DFT results

With r2SCAN meta-GGA, we obtain for orthorhombic Ca$_{2}$MgPd$_{2}$ in Immm, orthorhombic an ω$_{p}$ of 5.00 eV, a Fermi-surface rms average of v$_{F}$ of 7.26 ×10⁵ m/s, a product of electrical resistivity ρ and carrier mean free path λ of 15.0 ×10⁻¹⁶ Ω m², a minimum plasma energy ħω_p of 4.55 eV, a Drude plasma energy (maximum over directions) of 5.26 eV and a product of resistivity and electron mean free path along the most favourable axis of 13.7 ×10⁻¹⁶ Ω m².

Calculations on N on S's site in Ag2Al2SeS3 in C2 (site 2b at 0 0.72 0.5) with r2SCAN with HSE06 band edges yield a number of unpaired electrons (q = 0) of 1 and a number of unpaired electrons (q = -1) of 0.00.

Calculations on cubic K$_{2}$TbIO$_{6}$ in Fm$\bar{3}$m, cubic with r2SCAN meta-GGA yield an average K Bader charge of 0.85 e, an average Tb Bader charge of 2.25 e, an average I Bader charge of 3.72 e and an average O Bader charge of -1.28 e.

Calculations on orthorhombic Sc$_{6}$Ir$_{5}$Cu in Immm, orthorhombic with r2SCAN meta-GGA yield a Sc 3d PDOS per atom integrated over occupied states of 1.9, a centre of gravity of the occupied Sc 3d states with respect to the Fermi energy of -2.79 eV, an Ir 5d PDOS per atom integrated over occupied states of 8.1, a centre of gravity of the occupied Ir 5d states with respect to the Fermi energy of -2.99 eV, a Cu 3d PDOS per atom integrated over occupied states of 9.7 and a centre of gravity of the occupied Cu 3d states with respect to the Fermi energy of -3.28 eV.

With r2SCAN+rVV10, we obtain for amorphous Zr77Al23 oxide (remark: a learned potential made the glass) a material density of 5.06 g cm⁻³.

With HSE06 hybrid DFT, we obtain for tetragonal HfZn$_{3}$ in P4/mmm, tetragonal an E$_{form}$ of -0.11 eV atom⁻¹.

Calculations on antisite Si on the Zn sublattice in monoclinic ZnSiAsP in Cc, monoclinic with r2SCAN with HSE06 band edges yield a number of unpaired electrons (q = +2) of 0.00, a number of unpaired electrons (q = +1) of 1 and a number of unpaired electrons (q = 0) of 0.00.

Calculations on tetragonal Y$_{5}$AgTe$_{4}$ in I4/m, tetragonal with r2SCAN+rVV10 yield a R at λ = 450 nm of 26 %, a R at λ = 550 nm of 31 %, a R at λ = 633 nm of 41 % and a R at λ = 650 nm of 41 %.

Calculations on monoclinic Ga$_{5}$Al$_{7}$ in C2/m, monoclinic with r2SCAN meta-GGA yield a Ga–Al nearest-neighbor distance of 2.80 Å and a shortest Al–Al distance of 2.81 Å.

With DFT (PBEsol), we obtain for trigonal KYTe$_{2}$ in P$\bar{3}$m1, trigonal an elastic stiffness constant C$_{13}$ of 16.34 GPa, an elastic stiffness constant C$_{33}$ of 56.21 GPa, an elastic stiffness constant C$_{44}$ of 17.12 GPa, a ν (Hill average) of 0.257, a polycrystalline longitudinal elastic wave velocity v$_{l}$ of 3.412 km/s and a transverse wave speed c$_{T}$ in a polycrystalline solid of 1.951 km/s.

Calculations on defect chalcopyrite MgGa$_{2}$Se$_{4}$ with r2SCAN+rVV10 yield a hole eff. mass (ab plane) of 1.2 m_e and a m*$_{h}$,∥c of 1.1 m_e.

Calculations on a-(Ta₂O₅)₀.₂₈₂(GeO₂)₀.₅₁₃(HfO₂)₀.₂₀₅ with r2SCAN with HSE06's shift (remark: a learned potential made the glass) yield a calculated Tauc gap energy E$_{T}$ of 5.029 eV and a refractive index (633 nm) of 1.925.

With r2SCAN meta-GGA, we obtain for Ti4MoGeSi2 in Imm2 a d$_{max}$ from Si to its first coordination shell of 2.901 Å.

With r2SCAN meta-GGA, we obtain for rhombohedral CdZnSeS in R3m, rhombohedral an energy separation between the two highest valence bands of 0.00 eV.

Calculations on monoclinic Mg$_{6}$Ga$_{2}$Al in C2/m, monoclinic with r2SCAN meta-GGA yield a shear modulus μ of 23.9 GPa, a tensile modulus of 61.7 GPa, a Poisson's ratio σ of 0.29, a D$_{calc}$ of 2.91 g cm⁻³, a bulk modulus B of 49.0 GPa and a universal anisotropy of 0.12.

Calculations on orthorhombic HfNbCN in Pmma, orthorhombic with PET-MAD-S 1.6 (machine-learned potential) yield a min. optical phonon freq. at Γ (imag. as negative) of 128.7 cm⁻¹.